Simulation summary

With DFT (r2SCAN), we obtain for orthorhombic RbMgPO4 (space group Pnma) a ΔEf of -2.7 eV/atom.
With PET-OMAD-S (machine-learned potential), we obtain for tetragonal Mg2AuCu (space group P4/mmm) a ΔEf of -0.3 eV/atom.
Calculations on hexagonal V2Rh2GaAl (space group P-6m2) with optPBE-vdW yield a ΔEf of -0.5 eV/atom.
With DFT (r2SCAN), we obtain for triclinic BaWN3 (space group P1) a ΔEf of -0.7 eV/atom.